La6MgGe2S14 (P3, trigonal) by r2SCAN -> energy above hull (E_hull) 0.0 meV/atom, energy of cohesion 5.19 eV per atom, mass density 4.40 g/cm3
MgMnSe2 (P-4m2, tetragonal), +2% biaxial strain in the (001) plane, other dimensions held by PBEsol -> average in-plane normal stress (+ tensile, − compressive) 2.060 GPa
TbNbSi (P4/nmm) by PBEsol (remark: without LO-TO splitting) -> highest phonon wavenumber at q = 0 (without LO–TO splitting) 318 cm⁻¹
In2GaAlAs4 (Cm) by r2SCAN -> atomic volume 25.6 Å^3/atom